Simulation summary

Task: estimate the r2SCAN+U result for TbMn2O5 (No. 55) (remark: 4f levels left out; 4f moments left out).
Answer: gap slope with pressure 6.4 meV/GPa, theoretical gap slope with log volume -1.10 eV, theoretical least direct gap slope with log volume -1.03 eV, log moment slope with log volume 0.29 and hydrostatic bulk modulus 172 GPa